compound & space group & functional & result \\
\hline
orthorhombic TaPt$_6$Ga & Amm2 & DFT-r2SCAN & unit cell volume (48 atoms) 738.0 Å³ \\
orthorhombic Fe$_2$PdNi$_5$ & Pbam & EAM (force field) & unit cell volume (16 atoms) 186.7 Å³ \\
trigonal Pb$_7$Sn$_2$ & P-31m & DFT-r2SCAN & unit cell volume 273.8 Å³; number of atoms in the cell 9; volume per atom 30.42 Å³ \\
tetragonal HfZrGa$_2$ & I4$_1$md & DFT-r2SCAN & unit cell volume 301.0 Å³; number of formula units Z 4; volume per atom 18.81 Å³ \\
hexagonal Sn$_3$Ge$_3$N$_8$ & P-6 & DFT-PBEsol & unit cell volume 198.7 Å³; number of formula units Z 1 \\
TiMoSi2C4 & P3m1 & optB88-vdW & unit cell volume (Z = 1) 94.66 Å³ \\
monoclinic InGa$_2$N$_2$Sb & Cm & r2SCAN+rVV10+SOC & unit cell volume 449.1 Å³; number of formula units Z 4; volume per atom 18.71 Å³ \\
cubic LiZrRuP & F-43m & DFT (LDA) & unit cell volume 216.4 Å³; number of atoms in the cell 16 \\
trigonal ErY$_3$Cu$_4$Ge$_4$ & P3m1 & r2SCAN+rVV10 & unit cell volume (12 atoms) 223.0 Å³ \\
SbScSeSTe & Cm & HSE06+D3(BJ) & unit cell volume (Z = 4) 505.8 Å³; volume per atom 25.29 Å³ \\
Ti2GaC & R3m & DFT-r2SCAN & unit cell volume (hexagonal axes) 163.7 Å³; number of atoms in the cell 12 \\
triclinic AgAu$_3$O$_4$ & P-1 & MACE-MPA-0 (machine-learned potential) & unit cell volume (Z = 2) 263.5 Å³ \\
BaCu2S2 & I4/mmm & DFT-PBEsol & unit cell volume 185.3 Å³; number of formula units Z 2; volume per atom 18.53 Å³ \\
HfTi3Pd2 & P4mm & DFT-PBEsol & unit cell volume (6 atoms) 98.27 Å³ \\
KAlSn5 & P3121 & r2SCAN+rVV10 & unit cell volume 681.0 Å³; number of atoms in the cell 21 \\
tetragonal HfAg$_5$ & P4/mmm & SevenNet-0 (machine-learned potential) & unit cell volume 112.1 Å³; number of formula units Z 1 \\
hexagonal Hf$_3$Co$_3$Ge$_2$Si & P-62m & PET-OMat-S (machine-learned potential) & unit cell volume (9 atoms) 134.3 Å³ \\
TiVCo2Bi2 & P-4m2 & PET-OMat-S (machine-learned potential) & unit cell volume 108.2 Å³; number of formula units Z 1 \\
tetragonal SrCuZnGa$_2$ & I-4m2 & DFT-r2SCAN & unit cell volume (10 atoms) 195.3 Å³ \\
trigonal V$_4$Cr$_2$Mn$_3$ & P-3m1 & DFT-PBEsol & unit cell volume 103.6 Å³; number of atoms in the cell 9 \\
cubic BaCd$_3$Se$_4$ & Pm-3m & DFT-PBE & unit cell volume 223.1 Å³; number of atoms in the cell 8 \\
monoclinic CaLu$_2$Te$_4$ & C2/m & r2SCAN+rVV10 & unit cell volume 462.8 Å³; number of formula units Z 2; volume per atom 33.06 Å³ \\
CsCl-type RhIn & - & SCAN & unit cell volume 32.44 Å³; number of formula units Z 1 \\
rhombohedral CsBO$_2$ & R-3c & DFT-r2SCAN & unit cell volume (hexagonal axes, 72 atoms) 1362 Å³ \\
trigonal V$_2$Os & P-3m1 & DFT-r2SCAN & unit cell volume (3 atoms) 40.23 Å³ \\
tetragonal NbNi$_2$Mg & P4/mmm & SCAN & unit cell volume 58.98 Å³; number of formula units Z 1 \\
triclinic NiTeSe$_5$ & P1 & r2SCAN+rVV10 & unit cell volume (63 atoms) 1640 Å³; volume per atom 26.03 Å³ \\
rhombohedral InGaF$_6$ & R-3 & SevenNet-l3i5 (machine-learned potential) & unit cell volume (hexagonal axes) 340.1 Å³; number of formula units Z 3 \\
Nb2Mo2VCr3C4 & I4mm & DFT-r2SCAN & unit cell volume (24 atoms) 272.5 Å³ \\
triclinic C$_{12}$H$_{18}$ & P-1 & r2SCAN+rVV10 & unit cell volume (Z = 1) 226.8 Å³; volume per atom 7.560 Å³ \\
orthorhombic CeNiSn$_3$ & Cmmm & DFT-r2SCAN & unit cell volume (20 atoms) 480.8 Å³ \\
monoclinic HfSn$_2$O$_6$ & P2 & DFT-r2SCAN & unit cell volume (Z = 2) 218.0 Å³; volume per atom 12.11 Å³ \\